DFT results

With r2SCAN meta-GGA, we obtain for Pt6SnSb (Fm-3m) a density of states within about 0.2 eV of the Fermi energy of 0.414 states/eV per atom.
Calculations on BaCa2Sn4 (Immm) with BEEF-vdW yield a density of states within about 0.2 eV of the Fermi energy of 0.491 states/eV per atom.
With DFT (PBEsol), we obtain for B19 MoPt (ε = +1% along [001], all other strain components zero) a density of states within about 0.2 eV of the Fermi energy of 0.732 states/eV per atom, a ⟨v_F⟩ of 3.731 10⁵ m/s, a strain energy of 2.341 meV atom⁻¹ and an applied uniaxial stress (σ > 0 for tension) of 5.049 GPa.
Calculations on In2SiS (R-3m) with r²SCAN-L yield a density of states within about 0.2 eV of the Fermi energy of 0.417 states/eV per atom and a ⟨v_F⟩ of 7.475 10⁵ m/s.